| Crystal | Space group | Theory | Result |
|---|---|---|---|
| ordered YSe₀.₇₅S₀.₂₅ | Pm-3m, #221 | r²SCAN | ωp 6.31 eV; √⟨v_F²⟩ 8.54 ×10⁵ m/s; λ × ρ0 11.1 ×10⁻¹⁶ Ω m² |
| Au₂GeBi | R3m, #160 | r²SCAN | computed Eg (with SOC) 0.00 eV |
| Y₂Mn₂CoNiGe₄ | C222, #21 | HISS | computed bandgap energy 0.00 eV |
| BaInSi | Imma, #74 | r²SCAN | σ_abs/V for a small spherical nanoparticle in water at λ = 400–700 nm 17 μm²/μm³; σ_abs/V for a small spherical nanoparticle in water at λ = 700–1350 nm 8.9 μm²/μm³ |
| SbAsTe₃ | C2/m, #12 | r2SCAN+rVV10 | lowest optical phonon frequency 37 cm⁻¹; highest phonon frequency at Γ with the non-analytical term correction 193 cm⁻¹ |
| ScCoCuAl | F-43m, #216 | r²SCAN | color coordinate L* 75; CIELAB a* 6; CIE b* 9; C* (CIELAB color) 11 |
| LiAcPuO₆ | P312, #149 | r²SCAN | number of 5f electrons per plutonium atom in filled states 4.7; VBM-referenced center of mass of the occupied Pu 5f partial DOS -2.45 eV; number of 2p electrons per oxygen atom in filled states 4.5; VBM-referenced center of mass of the occupied O 2p partial DOS -2.20 eV |
| BaAg3Ga | Fmm2 | r²SCAN | orbital-resolved DOS at EF for Ba 5d (eV⁻¹ per Ba atom) 0.61; orbital-resolved DOS at EF for Ag 4d (eV⁻¹ per Ag atom) 0.042; orbital-resolved DOS at EF for Ga 4s (eV⁻¹ per Ga atom) 0.063; orbital-resolved DOS at EF for Ga 4p (eV⁻¹ per Ga atom) 0.85 |